Simulation summary

1. K<sub>2</sub>NaMgBr<sub>5</sub> (#36): r²SCAN+rVV10 distance to the convex hull 30 meV/atom, cohesive energy (E<sub>coh</sub>) 3.19 eV/atom, density 3.27 g/cm³